HfIn₂Pd₅ in No. 139 by r2SCAN → L* 79, CIELAB a* (+ red, − green) -1, CIELAB b* -5, CIE 1976 a,b chroma 6
BiPd₂Pt₅ in No. 55 by r2SCAN → L* 84, CIELAB a* (+ red, − green) 0.00, CIELAB b* 3, CIE 1976 a,b chroma 4
AlCaNi₂ in No. 194 by r2SCAN → L* 76, CIELAB a* (+ red, − green) 1, CIELAB b* -2, CIE 1976 a,b chroma 2
ordered NiGe₀.₂₅Si₀.₇₅ in No. 6 by r2SCAN → L* 77, CIELAB a* (+ red, − green) -2, CIELAB b* 4, CIE 1976 a,b chroma 5